DFT results

compound	space group	theory	result
ordered Ta0.25Nb0.75Fe3	Im-3m	SevenNet-0 (machine-learned potential)	volume of the unit cell 415.0 Å³; number of atoms in the cell 32
Br1 Hg1 In1 S1	P3m1	r2SCAN+rVV10	cell volume V 112.4 Å³; number of formula units Z 1
In1 Ni9 Sb2	P-3m1	MACE-MPA-0 (machine-learned potential)	unit-cell volume 155.0 Å³; number of atoms in the cell 12
Cd1 In1 Sb1 Te1	R3m	HSE06+D3	volume of the unit cell (hexagonal axes) 401.6 Å³; number of atoms in the cell 12; volume per atom 33.47 Å³
IrNiAg5	Cm	MACE-MPA-0 (machine-learned potential)	cell volume V 228.3 Å³; number of atoms in the cell 14; volume per atom 16.30 Å³
InGa3Se6	Pc	r2SCAN+rVV10	cell volume V 516.0 Å³; number of formula units Z 2
Bi1 Sb2 Te3	P-3m1	HSE06+D3	unit cell volume 370.7 Å³; number of atoms in the cell 12; volume per atom 30.89 Å³
Al8 Bi1 Cd8 Sb7 Te8	P1	HSEsol	unit cell volume (Z = 1) 998.4 Å³